First-principles data

* monoclinic HfO2 [P21/c], Ti on Hf's site next to interstitial H: PBE0 transition level above valence band (+1/0) 3.71 eV, transition level above valence band (0/-2) 4.78 eV, transition level above valence band (-2/-3) 5.88 eV
* Rb3Tl2I5 [C2/m], hydrogen interstitial: hybrid DFT (HSE06) transition level above valence band (+1/-1) 1.82 eV, transition level below conduction band (+1/-1) 1.99 eV
* stibiocolumbite (NbSbO4), substitutional chlorine on the oxygen site, 4a site at (0.08, 0.7, 0.44): hybrid DFT (HSE06) (remark: further charges may be stable) transition level above valence band (+1/0) 3.13 eV, transition level below conduction band (+1/0) 0.59 eV
* PdSeO4 [C2/c], substitutional fluorine on the oxygen site, 8f lattice site located at 0.18, 0.08, 0.78: hybrid DFT (HSE06) transition level above valence band (0/-1) 1.25 eV, transition level below conduction band (0/-1) 2.05 eV
* Mg2Sn2As3P [C2], Li on Mg's site: hybrid DFT (HSE06) transition level above valence band (0/-1) 0.04 eV, transition level below conduction band (0/-1) 1.44 eV
* HoAsO4 [I41/amd], interstitial H: DD-RSH-CAM (remark: 4f levels left out) transition level above valence band (+1/-1) 5.65 eV, transition level below conduction band (+1/-1) 2.47 eV
* Y2Mo3O12 [P-421m], C on O's site, site 4e at 0.37 0.87 0.69: r2SCAN with HSE06 band edges (remark: further charges may be stable) transition level above valence band (-1/-2) 4.28 eV, transition level below conduction band (-1/-2) 0.74 eV
* BaCuScS3 [Cmcm], F on S's site, site 4c at 0 0.94 0.25: hybrid DFT (HSE06) transition level above valence band (+1/0) 1.74 eV, transition level below conduction band (+1/0) 0.03 eV
* KS2O3 [Cc], sulfur vacancy, 4a site at (0.38, 0.14, 0.84): hybrid DFT (HSE06) (remark: further charges may be stable) transition level above valence band (0/-2) 3.83 eV, transition level below conduction band (0/-2) 1.29 eV
* Mg2Si2As3P [C2], substitutional europium on the magnesium site: r2SCAN with HSE06 band edges (remark: further charges may be stable) transition level above valence band (+1/0) 0.60 eV, transition level below conduction band (+1/0) 1.23 eV
* Ag2SeO3 [P21/c], hydrogen interstitial: r2SCAN with HSE06 band edges (remark: further charges may be stable) transition level above valence band (+1/-1) 2.35 eV, transition level below conduction band (+1/-1) 1.00 eV
* ordered Hg0.75Cd0.25S [Pmn21], sulfur vacancy, 2a site at (0, 0.83, 0.13): r2SCAN+rVV10 with HSE06 band edges (remark: further charges may be stable) transition level above valence band (+2/0) 0.60 eV, transition level below conduction band (+2/0) 0.29 eV
* witherite (BaCO3) [Pnma], N on O's site, site 4c at 0.09 0.25 0.6: r2SCAN with HSE06 band edges (remark: further charges may be stable) transition level above valence band (0/-1) 3.14 eV, transition level below conduction band (0/-1) 3.13 eV
* BeCdGe2P4 [I-4], germanium vacancy, crystallographic site 2b, atomic coordinates (0, 0, 0.5): hybrid DFT (HSE06) (remark: further charges may be stable) transition level above valence band (+2/0) 0.10 eV, transition level below conduction band (+2/0) 1.61 eV
* scheelite-type LuVO4, interstitial vanadium: hybrid DFT (HSE06) transition level above valence band (+5/+4) 1.01 eV, transition level below conduction band (+5/+4) 3.16 eV, transition level above valence band (+4/+3) 1.14 eV, transition level below conduction band (+4/+3) 3.03 eV, transition level above valence band (+3/+2) 1.93 eV, transition level below conduction band (+3/+2) 2.24 eV
* 4H-SiC [P63mc], iron interstitial: r2SCAN with HSE06 band edges transition level above valence band (+2/+1) 1.32 eV, transition level below conduction band (+2/+1) 1.82 eV, transition level above valence band (+1/0) 1.69 eV, transition level below conduction band (+1/0) 1.45 eV, transition level below conduction band (0/-1) 0.69 eV
* La3ZnAlS7 [P63], Li on Zn's site: hybrid DFT (HSE06) transition level above valence band (+1/-1) 0.50 eV, transition level below conduction band (+1/-1) 2.81 eV
* YNbO4 [C2/m], oxygen vacancy, site multiplicity 4, Wyckoff letter i, coordinates 0.13, 0, 0.97: hybrid DFT (HSE06) (remark: further charges may be stable; By its imaginary polar vibration the perfect crystal would distort at 0 K, and these numbers are for the undistorted form) transition level above valence band (+2/0) 4.14 eV, transition level below conduction band (+2/0) 0.72 eV
* Ag3NbSe2S2 [Cmm2], substitutional fluorine on the sulfur site: r2SCAN+rVV10 with HSE06 band edges transition level above valence band (+1/0) 1.19 eV, transition level below conduction band (+1/0) 1.09 eV, transition level above valence band (0/-1) 1.58 eV, transition level below conduction band (0/-1) 0.70 eV
* rutile GeO2 [P42/mnm], substitutional nitrogen on the oxygen site: PBE0 (remark: N_O(+5) can rearrange into a lower defect; N_O(+5) may not be converged; the host may rearrange around N_O(+4); the host may rearrange around N_O(+5)) transition level above valence band (+5/+4) 0.61 eV
* GaTeCl [Pnnm], Te on Ga's site: hybrid DFT (HSE06) transition level above valence band (+1/0) 1.28 eV, transition level below conduction band (+1/0) 1.75 eV, transition level above valence band (0/-1) 1.80 eV
* Na2LuMoO4(PO4) [Ibca], substitutional magnesium on the sodium site: r2SCAN with HSE06 band edges (remark: further charges may be stable) transition level above valence band (+1/0) 3.47 eV, transition level below conduction band (+1/0) 2.25 eV
* black P [Cmce], substitutional selenium atom: hybrid DFT (HSE06) transition level above valence band (+1/0) 0.16 eV
* bixbyite Y2O3, complex of substitutional fluorine on the oxygen site and substitutional nitrogen on the oxygen site: PBE0 (remark: F_O–N_O(+5) may not be converged) transition level above valence band (+5/+3) 1.34 eV